{"compound": "Ga6TiSc", "space_group": "P4/mmm", "method": "r²SCAN", "n(Sc 3d) per atom summed over filled states": 2.1, "EF-referenced center of mass of the occupied Sc 3d partial DOS [eV]": -2.59, "n(Ti 3d) per atom summed over filled states": 3.0, "EF-referenced center of mass of the occupied Ti 3d partial DOS [eV]": -2.16, "n(Ga 4s) per atom summed over filled states": 1.1, "EF-referenced center of mass of the occupied Ga 4s partial DOS [eV]": -6.82}
{"compound": "AlTlAg2Sc4", "space_group": "R-3m", "method": "BEEF-vdW", "calculated energy band gap [eV]": 0.0}